1. F₆Mn₂V in P4₂/mnm: r²SCAN+U electrons per atom (filled shells, Mn 3d) 5.1, band centre from the valence band top (filled shells, Mn 3d) -3.72 eV, electrons per atom (filled shells, V 3d) 3.4, band centre from the valence band top (filled shells, V 3d) -0.68 eV, electrons per atom (filled shells, F 2p) 5.7, band centre from the valence band top (filled shells, F 2p) -6.50 eV
2. LaPdSi in P6̄m2, ε = +2.4% along [11̄00], all other strain components zero: PET-MAD-S 1.6 (machine-learned potential) lowest optical phonon at the zone centre (negative if imaginary) 94.67 cm⁻¹
3. LaSi₃Y in Cmcm: r2SCAN meta-GGA width of hyperbolic range 0.00 eV, mean interband ε2 from 800 to 2500 nm 40
4. quartz (silicon dioxide) in P3₂21: diffusion Monte Carlo on cohesion (with LDA's fixed nodes, against r²SCAN) correction by diffusion Monte Carlo to the cohesive energy 0.04 eV per atom
5. BaCoO₅Ta in C2/c: r²SCAN+U mean spins with what they induce (Co) 4 μB
6. PtSiTa in P6₃mc: DFT (PBEsol) lowest optical phonon at the zone centre (negative if imaginary) 86.40 cm⁻¹
7. BaMgMnO₄ in I4mm: r2SCAN meta-GGA net moment 0.00 μB per atom
8. ordered Mg₀.₅Hg₀.₅O in C2/c, temperature: 300 K: r2SCAN meta-GGA median free path (heat carriers) 29 nm, median speed (heat carriers) 2.6 km/s, median lifetime (heat carriers) 14 ps
9. RbZn4P3 in R-3m: PET-OMat-S+D3(BJ) (machine-learned potential) energy of formation -0.27 eV per atom
10. BaGa₂Te₄ in Cccm, temperature: 300 K: r²SCAN+rVV10 lattice thermal conductivity 1.8 W/(m K), isotopically pure lattice thermal conductivity 1.8 W/(m K), lattice thermal conductivity in 100 nm grains 1.3 W/(m K), lattice thermal diffusivity 1.6 mm²/s, isochoric heat capacity 1.15 MJ/(m³ K), heat capacity weighted anharmonic linewidth percent of frequency 1.4
11. GaSb3(PO4)6 in R3: r2SCAN meta-GGA rms displacement at 298 K (O, c) 0.103 Å, rms displacement at 298 K (O, perpendicular to c) 0.096 Å
12. junction between β-AlGa₀.₅In₀.₅O₃ and β-Ga₁.₇₅Al₀.₂₅O₃, (2̄01) orientation, at the in-plane lattice constant of β-Ga₂O₃: a dielectric-dependent hybrid+SOC (remark: this method failed a lab check: barrier for holes) hole barrier from the first layer into the second 0.251 eV